Simulation summary

r²SCAN run on Ti3Rh4Zn (space group P4/mmm) finished: calculated energy band gap = 0.00 eV
r2SCAN+rVV10 run on Rh(111) on Li2O(111) (antifluorite structure) (remark: this method failed a lab check: a work of adhesion's change between two substrates) finished: work of separation = 0.770 J/m^2, work of adhesion (limited to the metal's work of cohesion) = 0.768 J/m^2, contact angle θ = 135 deg
r²SCAN run on triclinic TiAlCa2Si2O9F (space group P1), at 600 kelvin finished: 3rd-order/2nd-order force ratio in percent for thermal displacements with classical statistics = 19, percentage share of four-phonon interactions in the scattering of heat-conducting phonons = 20, tunnelling contribution as a percentage of thermal conductivity = 41
r2SCAN+rVV10 with HSE06 band edges run on HgGa4As4Se (space group R3m), La on Hg's site, in the growth that favours it most finished: charge-state +1 formation energy (EF at the VB maximum) = 1.47 eV, charge-state 0 formation energy (EF at the VB maximum) = 2.45 eV, charge-state -1 formation energy (EF at the VB maximum) = 3.92 eV
r2SCAN+U+rVV10 run on monoclinic V2NaBr6 (space group C2/m) finished: g(EF) = 0.40 per eV per atom
r²SCAN run on hexagonal ScSrSi4N7 (space group P6_3mc) finished: bulk elastic modulus = 197 GPa
r²SCAN run on cubic Ti7ZrN8 (space group Fm-3m), (111) facet, terminated by a half-occupied layer of Ti over 4 N finished: surface energy γ̄ (mean of top and bottom surfaces) = 3.21 J/m^2, average isotropic surface stress (positive = tensile) = -0.8 N/m
r²SCAN run on CaLa2YS4 (space group P2/m) finished: ρλ along the worst axis = 19.5 ×10⁻¹⁶ Ω m²
r2SCAN + SOC run on V2AuN (space group R-3m) finished: orbital moment per V atom (M ∥ c) = -0.009 μ_B, orbital moment per Au atom (M ∥ c) = 0.024 μ_B, orbital moment of V for a-axis magnetisation = -0.006 μ_B, orbital moment of Au for a-axis magnetisation = 0.013 μ_B
r2SCAN+U run on MgFeO(PO4) (space group Cc) finished: energy above hull (E_hull) = 67 meV/atom, mass density = 3.60 g/cc
r2SCAN+rVV10 run on rhombohedral AsP (space group R-3m), at 600 kelvin finished: 50% thermal conductivity accumulation frequency at 100 nm grain size = 98 cm-1, 90% thermal conductivity accumulation frequency at 100 nm grain size = 148 cm-1
r²SCAN run on Mn2GeO6 (space group C2/m), (201) surface finished: surface formation energy = 0.40 J/m^2